First-principles data

DFT (r2SCAN) predicts that CeAu4Bi in P63mc has a cell volume of 263.8 Å³, a number of formula units Z of 2 and a volume per atom of 21.98 Å³.
r2SCAN+rVV10 gives Ca3O4Pt in No. 71 a cell volume of 211.7 Å³, a number of atoms in the cell of 16 and a volume per atom of 13.23 Å³.
DFT-PBEsol predicts that NiTaNbMo3 in Cmm2 has a cell volume (Z = 2) of 183.1 Å³ and a volume per atom of 15.26 Å³.
SevenNet-0+D3(BJ) (machine-learned potential) gives Hf2TiSnO8 in Immm a cell volume of 288.6 Å³ and a number of atoms in the cell of 24.